Calculated properties

Formula	Space group	Theory	Result
Si3CGe2	P3m1	r²SCAN+SOC	cell volume 104.8 Å³; number of atoms in the cell 6
CuPt2AgAl4	Cmmm	r²SCAN	unit cell volume 231.3 Å³; number of formula units Z 2
CoSnF7	P-1	HSE06+D3	conventional cell volume 495.0 Å³; number of atoms in the cell 36
Cd3MgS4	R3m	GGA-PBEsol	cell volume V (hexagonal axes) 581.4 Å³; number of atoms in the cell 24
Cr2Ga	I4/mmm	LAK	unit cell volume (Z = 2) 76.44 Å³
SnV2O6	C2/c	GGA-PBEsol	volume of the conventional unit cell 404.2 Å³; number of formula units Z 4
B4As3P	P-43m	GFN1-xTB (tight binding)	cell volume V (8 atoms) 102.4 Å³
CaAg5	P6/mmm	MS-B86bl	cell volume V 125.3 Å³; number of atoms in the cell 6